First-principles data

- CoNiAl₂ [P4/mmm, tetragonal], using the CoNiZn₂ cell parameters: PET-OMat-S (machine-learned potential) lowest optical phonon at the zone centre (negative if imaginary) 146.0 cm⁻¹
- tetragonal AgGaS₂ (101)/cubic GaAs (100) junction, coincidence cell 2: r2SCAN+rVV10 work of separation 0.845 J/m², shortest distance across 2.27 Å, interface dipole 0.200 eV
- Ti4NiAu3 [P4/mmm]: WC calculated band gap 0.00 eV
- Pb3Ho2Sn3S12 [Pmc21]: r2SCAN meta-GGA electrons per atom (filled shells, Sn 5p) 2.0, electrons per atom (filled shells, S 3p) 4.7, band centre from the valence band top (filled shells, S 3p) -2.16 eV
- Sc₃AsP₂ [P3̄m1, trigonal]: r2SCAN meta-GGA states at the Fermi level 0.11 per eV per atom
- RbYbGaTe₃ [Cmcm, orthorhombic]: r2SCAN+rVV10 states at the Fermi level 0.71 per eV per atom
- RuSeS [P2₁3, cubic], (110)-oriented surface, terminated by S over Ru₂SeS, from the bulk band edges: HSE06 hybrid DFT surface ionization energy 5.89 eV
- Mg₀.₁₂₅Zn₀.₈₇₅O/Cd₀.₂₅Zn₀.₇₅O heterostructure, coherently strained to (0001)-oriented Cd₀.₂₅Zn₀.₇₅O: HSE06+SOC (remark: this method failed a lab check: barrier for holes) hole barrier from the first layer into the second -0.185 eV
- triclinic Rb2Cr2O7 [P-1]: r2SCAN meta-GGA calculated least direct gap 3.06 eV
- Ba₃Mg₂Bi₄ [C2/m, monoclinic]: r2SCAN+rVV10 nearest neighbours (Mg–Bi) 2.94 Å, nearest neighbours (Bi–Bi) 3.01 Å, nearest neighbours (Ba–Bi) 3.50 Å
- Ir₂ZnAl [P4/mmm, tetragonal]: r2SCAN meta-GGA elastic constant (C11) 419 GPa, elastic constant (C12) 137 GPa, elastic constant (C13) 173 GPa, elastic constant (C33) 386 GPa, elastic constant (C44) 137 GPa, elastic constant (C66) 101 GPa
- Ti₆TlBi [Pm3̄, cubic], (210)-oriented surface: r2SCAN meta-GGA surface energy 1.54 J/m²
- orthorhombic germanium telluride, ε_biax = +1% in the (001) plane: rVV10 lowest optical phonon at the zone centre (negative if imaginary) 23.54 cm⁻¹
- La3YO6 [Ibca]: an estimate of Ce³⁺'s light (r2SCAN+U ΔSCF and a learned potential's force constants) estimated Stokes shift of Ce³⁺ 0.56 eV, estimated width of each of Ce³⁺'s two emission bands at 300 K 321 meV
- Cs₂CrCl₅ [P4/mmm, tetragonal]: r2SCAN+U+rVV10 volume 32.2 Å³ per atom
- L12 ZnPt₃: DFT (PBEsol) (remark: without LO-TO splitting) top optical phonon 199 cm⁻¹